First-principles data

SnMg3P2Se2 (Pmmm) by r²SCAN+rVV10 → conventional cell volume (16 atoms) 425.8 Å³
SnGeSi4N8 (I-4) by BEEF-vdW → unit cell volume 305.3 Å³, number of formula units Z 2
UAu2 (P6/mmm) by DFT (r2SCAN) (remark: not the ground state; doubtful: it relaxed to a cell whose proportions differ from the given one's by over 8%) → cell volume V (3 atoms) 63.19 Å³
ZnHgGe2P3As (P1) by DFT (r2SCAN) → unit cell volume 174.1 Å³, number of formula units Z 1, volume per atom 21.76 Å³
Li3Zr2Ir3B (R3m) by PET-OMAD-S (machine-learned potential) → volume of the conventional unit cell (hexagonal axes) 370.7 Å³, number of atoms in the cell 27, volume per atom 13.73 Å³
MgSO4 (Cmcm) by DFT (r2SCAN) → volume of the conventional unit cell 264.7 Å³, number of atoms in the cell 24
zirconium hafnium carbide ZrHfC2 (P4/mmm) by DFT (r2SCAN) → cell volume 51.12 Å³, number of formula units Z 1
In-Pb-Bi compound In8Pb2Bi (C2/m) by DFT (r2SCAN) → conventional cell volume (Z = 2) 617.8 Å³
Ti-Al compound TiAl5 (P2/m) by DFT (r2SCAN) → unit cell volume (6 atoms) 95.58 Å³
lanthanum palladium silicide La2Pd2Si (C2/c) by DFT (r2SCAN) → unit cell volume (Z = 4) 444.2 Å³, volume per atom 22.21 Å³
Li2SiF6 (P312) by hybrid DFT (HSE06) → unit cell volume (9 atoms) 90.00 Å³
HfNb2CN2 (I4mm) by PET-OMat-S (machine-learned potential) → unit cell volume (12 atoms) 137.8 Å³
Cd-Pd compound CdPd (Pm-3m) by DFT-PBE → unit cell volume (Z = 1) 35.27 Å³, volume per atom 17.64 Å³
KAuPb (P63/mmc) by hybrid DFT (HSE06) → volume of the unit cell 189.9 Å³, number of atoms in the cell 6, volume per atom 31.65 Å³
Cr3VNb2W2C6 (Pm) by MACE-MPA-0 (machine-learned potential) → volume of the conventional unit cell 147.9 Å³, number of atoms in the cell 14
Ni3Mg2Si Laves phase by PET-OMat-S (machine-learned potential) → cell volume V (hexagonal axes) 238.4 Å³, number of atoms in the cell 18
Na3PS4 (I-42m) by DFT-PBE → unit cell volume 421.7 Å³, number of atoms in the cell 16
Mg-Zn-Al compound Mg6ZnAl (Pm-3) by hybrid DFT (HSE06) → unit-cell volume 166.6 Å³, number of formula units Z 1
Mg3Mn (Pm-3m) by DFT-PBEsol → unit-cell volume 76.71 Å³, number of formula units Z 1
AlSiS3 (P-31m) by r²SCAN+D3(BJ) → unit cell volume 193.5 Å³, number of atoms in the cell 10, volume per atom 19.35 Å³
thallium bismuth oxide TlBiO4 (Cmmm) by DFT-PBEsol (remark: doubtful: the cells may differ in a second way, such as a distortion that only some of them made, so their differences needn't come from the stated change) → volume of the unit cell (Z = 2) 172.3 Å³
lead aluminum tin oxide PbAl2SnO6 (P4/mmm) by DFT (r2SCAN) → volume of the conventional unit cell (Z = 1) 103.5 Å³, volume per atom 10.35 Å³
sodium copper arsenide Na3Cu3As2 (R-3m) by DFT (r2SCAN) → unit-cell volume (hexagonal axes) 463.7 Å³, number of formula units Z 3
α-SnCsBr3 by LAK → conventional cell volume 203.1 Å³, number of atoms in the cell 5